DFT results

According to r2SCAN+U, La$_{2}$CoCrO$_{6}$ (#148) has an average phonon frequency of the La atoms of 133 cm^-1, an average phonon frequency of the Co atoms of 322 cm^-1, an average phonon frequency of the Cr atoms of 322 cm^-1 and an average phonon frequency of the O atoms of 408 cm^-1.
At the DFT-r2SCAN level, Ca2BeSi2O7 (P-421m) shows a dimensionless Fröhlich coupling strength for electrons of 2.41, a polaron binding energy for electrons of 174 meV, an electron-polaron mass m$_{pol}$ of 0.84 m_e and a mean longitudinal optical phonon energy of 70 meV.
At the r2SCAN+rVV10 level, Rb$_{2}$Mg$_{3}$Br$_{8}$ (#12) shows an electron effective mass of 0.37 m_e.
At the r2SCAN+U level, ZnNiF$_{4}$ (#2) shows an rms atomic displacement of zinc per Cartesian direction at 298 K of 0.092 Å, an rms atomic displacement of nickel per Cartesian direction at 298 K of 0.087 Å and an rms atomic displacement of fluorine per Cartesian direction at 298 K of 0.107 Å.
At the DFT-r2SCAN level, Ba$_{5}$Zr$_{2}$P$_{3}$ (#10) shows a calculated VBM–CBM gap of 0.00 eV.
At the r2SCAN+U level, LaMoO4 (Cmcm) (at 300 K) shows a 50% quantile of the κ$_{L}$-weighted phonon frequency distribution of 55 cm^-1 and a 90% quantile of the κ$_{L}$-weighted phonon frequency distribution of 344 cm^-1.
At the DFT-HSE06 level, CuSbTe2 (P3m1) shows a calculated VBM–CBM gap of 0.81 eV.
At the DFT-r2SCAN level, Sc$_{4}$Ti$_{3}$ReN$_{8}$ (#166) shows a heat of formation of -1.80 eV per atom.